tetragonal Cu3SiO4 (I-42m) / r2SCAN / Curie temperature 96 K / mean field temperature 111 K / Curie Weiss temperature 111 K / magnon bandwidth 71 meV
TbAgTe2 (P-421m) / r²SCAN+rVV10 and r²SCAN / mean longitudinal polar phonon 18 meV
monoclinic NaPuP2O8 (C2/m) / r2SCAN / sizes of spin moments (with spin-orbit coupling, Pu) 2.64 μB / net spin moment (with spin-orbit coupling) 2.85 μB per formula unit
orthorhombic iridium(III) sulfide (Pbcn) / r²SCAN shifted to the HSE06 gap / refractive index at 589 nm (along a) 4.35 / refractive index at 589 nm (along b) 4.75 / refractive index at 589 nm (along c) 4.98